Computed values

Calculations on the point defect Srᵢ in Sr₅Ga₆O₁₄ in P2₁/c (at the allowed chemical potentials that minimize its formation energy) with r2SCAN with HSE06 band edges (remark: further charges may be stable) yield a formation energy with Fermi level at valence band top (charge +2) of -3.68 eV. Calculations on Ni2PdO4 in Cmmm with r2SCAN+U yield a field gradient Vzz (Ni) of 1.24 ×10²¹ V/m², a field gradient's asymmetry (Ni) of 0.31, a quadrupole coupling size (Ni) of 4.84 MHz and a highest NQR line (Ni) of 2.46 MHz. With DFT-r2SCAN, we obtain for Ni3SiP in Pmc21 a unscreened plasma energy of free electrons of 4.20 eV, a least unscreened plasma energy over polarisations of 2.92 eV, a lowest plasmon of 20.36 eV, a plasmonic quality −ε1/ε2 at 633 nm of 0.03, a sunlight absorbed by an opaque piece of 41 % and a daylight through a 10 nm film of 23 %. Calculations on Ba₂Ag₃Sb₅ in C2/c with r2SCAN+rVV10 yield an electrons per atom (filled shells, Sb 5p) of 3.8 and a band centre from the Fermi level (filled shells, Sb 5p) of -2.85 eV. Calculations on LiPr2OsO6 in P21/c with DFT-r2SCAN yield an elastic constant (C11) of 204 GPa, an elastic constant (C12) of 88.1 GPa, an elastic constant (C13) of 88.1 GPa, an elastic constant (C22) of 133 GPa, an elastic constant (C23) of 88.4 GPa and an elastic constant (C33) of 210 GPa. With AM05, we obtain for Si (elemental silicon) in Pm3̄m (biaxially strained by +2.25% in the (001) plane, cell otherwise fixed) a density of states within about 0.2 eV of the Fermi level of 0.432 states/eV per atom and a mean Fermi velocity of 13.10 10⁵ m/s. Calculations on Sc₅Sn₃ in P6₃/mcm with HSE06, corrected for spin-orbit coupling yield a formation energy of -0.75 eV/atom. With r2SCAN+rVV10, we obtain for Rb5CuSb2 in R-3m a mean electron effective mass of 0.22 m_e.